According to PBEsol+D3(BJ), CO2 (P42/mnm) has a unit cell volume (Z = 2) of 83.64 Å³ and a volume per atom of 13.94 Å³.
At the PBEsol level, Y2PS (C2/m, no. 12) shows a cell volume of 170.0 Å³ and a number of atoms in the cell of 8.
At the PBEsol level, MnAl (P4/mmm, no. 123) shows a cell volume V (Z = 1) of 24.74 Å³.
At the rVV10 level, ordered InSe0.5S0.5 (Imm2, no. 44) shows a volume of the conventional unit cell (32 atoms) of 933.6 Å³.
At the PBEsol level, MgCoMn3O8 (P63mc, no. 186) (remark: not the ground state) shows a cell volume V (26 atoms) of 259.6 Å³ and a volume per atom of 9.985 Å³.
According to r²SCAN, Zn2HfPbO6 (R3, no. 146) has a volume of the conventional unit cell (hexagonal axes) of 713.0 Å³ and a number of formula units Z of 6.
At the SevenNet-0+D3(BJ) (machine-learned potential) level, BaBeGeO4 (Cm, no. 8) shows a cell volume V (14 atoms) of 204.0 Å³ and a volume per atom of 14.57 Å³.
According to r²SCAN, Ti3NbAl4 (Pm) has a conventional cell volume of 129.7 Å³ and a number of atoms in the cell of 8.
At the LDA level, PbZrO3 (Amm2, no. 38) shows a volume of the unit cell (Z = 2) of 140.8 Å³.
At the r²SCAN level, fcc Rh shows a unit cell volume of 55.05 Å³, a number of atoms in the cell of 4 and a volume per atom of 13.76 Å³.
According to PET-OMAD-S (machine-learned potential), Hg2Zn3S2Te3 (R3m) has a cell volume V (hexagonal axes) of 805.2 Å³ and a number of atoms in the cell of 30.
According to PBEsol, Zn4SiGe3O12 (Cm) has a unit cell volume of 525.9 Å³, a number of atoms in the cell of 40 and a volume per atom of 13.15 Å³.
According to r²SCAN, LiGa3O5 (C2/m, no. 12) has a unit-cell volume of 352.1 Å³ and a number of formula units Z of 4.
At the PBE level, TiSiC2 (P3m1, no. 156) shows a unit cell volume of 141.7 Å³ and a number of atoms in the cell of 12.
According to r²SCAN, La8P2Te4SeS (C2/m, no. 12) has a conventional cell volume of 982.9 Å³ and a number of formula units Z of 2.
According to rev-vdW-DF2, joséite-B (Bi4Te2S) has a cell volume V (hexagonal axes) of 686.7 Å³ and a number of atoms in the cell of 21.